Simulation summary

At the HSE06 hybrid DFT level, Cu2AlGaO4 in P2/m, no. 10 (1 + 1 superlattice) shows a mean interatomic distance between gallium and its 6 nearest neighbouring atoms of 1.979 Å and a mean interatomic distance between aluminum and its 6 nearest neighbouring atoms of 1.922 Å.